First-principles data

SnPb<sub>5</sub>Se<sub>6</sub> [P-31m] was studied in r2SCAN, where its conventional cell volume (12 atoms) equals 354.4 Å³.
LaB2C [R-3m] was studied in PBEsol, where its conventional cell volume (hexagonal axes) equals 452.7 Å³ and its number of atoms in the cell equals 36.
KRhF<sub>4</sub> [P2<sub>1</sub>/c] was studied in r2SCAN, where its cell volume V equals 170.2 Å³, its number of atoms in the cell equals 12 and its volume per atom equals 14.18 Å³.
PdPtTe<sub>2</sub> [P-3m1] was studied in PBEsol, where its volume of the conventional unit cell (4 atoms) equals 84.87 Å³.